DFT results

Cu2BaSb2 [P4/nmm] | HISS | V/N 24 Å³/atom
Sr3EuZr4O12 [Pm] | r²SCAN | valence-band separation Ev1 − Ev2 within the VBM spin channel 0.00 eV